Simulation summary

| Compound | Space group | Functional | Result |
|---|---|---|---|
| MgGa2GeO6 | C2/c | r2SCAN | main component Vzz of the EFG tensor at Mg -1.78 ×10²¹ V/m²; Mg-site field-gradient asymmetry parameter 0.66; absolute value of eQV_zz/h at the magnesium nucleus 8.54 MHz; Mg NQR frequency ν_NQR (highest line) 2.39 MHz; main component Vzz of the EFG tensor at Ga -5.77 ×10²¹ V/m²; Ga-site field-gradient asymmetry parameter 0.75 |
| CaAc₂ZrO₆ | P2₁/c | r2SCAN | main component Vzz of the EFG tensor at Zr 2.31 ×10²¹ V/m²; Zr-site field-gradient asymmetry parameter 0.90; absolute value of eQV_zz/h at the zirconium nucleus 9.81 MHz; Zr NQR frequency ν_NQR (highest line) 2.64 MHz |